DFT results

crystal  space group  system  method  remark  static dielectric constant ε0  measured
LiAlW2O8  P-3m1  -  DFT-PBEsol  -  10.4  -
GaAl4SbAs4  Imm2  at 6 GPa  r²SCAN+D4  doubtful  10.5  -
TeOF2  P21  -  r²SCAN and r²SCAN+rVV10  -  11.8  -
Bi2ScCrO6  P21/c  -  r²SCAN+U and HSE06  -  83.3  -
Rb3NbS4  Pnma  -  r²SCAN and r²SCAN+rVV10  -  7.3  -
4H-ZnSe  -  -  DFT (r2SCAN)  -  9.4  ZnSe (zincblende, F-43m): static permittivity 9.2
InSiO3  P-31m  -  DFT-PBEsol  -  8.2  -
Ca2Ru3O8  C2/m  -  r²SCAN and HSE06  -  14.5  -
Zn3SnHg2S6  P1  -  DFT-PBEsol  doubtful  14.9  -
orthorhombic PbCl2  -  -  r²SCAN and r²SCAN+rVV10  -  31.8  static permittivity 33.5 (273 K, 0.5-3 MHz)
β-Ge3N4  P63/m  -  r²SCAN+D3(BJ)-ATM  -  9.3  Ge3N4 (amorphous): static permittivity 8 (film, vapor deposited, average over growth temperatures)
CuMg(SO4)2  P21/c  -  r²SCAN and HSE06  -  6.2  -
BaHg2O2Cl2  P4/mbm  -  DFT (r2SCAN)  -  12.1  -
NiAlF5  Immm  -  r²SCAN+U and HSE06  -  6.4  -
Li2Ga2Se3Te  C2  -1% biaxial strain in the (010) plane  DFT-PBEsol  -  9.2  -
cubic perovskite CsMgCl3  Pm-3m  -  r²SCAN+D3(BJ)-ATM  -  7.8  -
vacancy-ordered double perovskite Rb2SnCl6  -  +2% uniaxial strain along [001]  DFT-PBEsol  -  8.1  -
La3AuSiSe7  P63  -  r²SCAN and r²SCAN+rVV10  -  15.2  -
MgIn2GeO6  R-3  -  DFT-PBEsol  -  17.9  -
rhombohedral BaTiO3  R3m  +2.25% uniaxial strain along [11-20]  DFT-PBEsol  doubtful: two programs disagree under PBEsol  98.2  unstrained BaTiO3 (trigonal perovskite, R3m): static permittivity 500 (173 to 203 K, approximate, below 100 MHz)
EuI2  Pnma  -  r²SCAN+rVV10 and PBEsol+U  -  7.1  -
Rb2CaThO4  P2/m  +2.4% biaxial strain in the (010) plane  DFT-PBEsol  -  16.6  -
KTbO2  R-3m  -  r²SCANh  -  13.5  -
Sr2Ag2AsPO8  Amm2  -1% uniaxial strain along [010]  DFT (r2SCAN)  -  11.1  -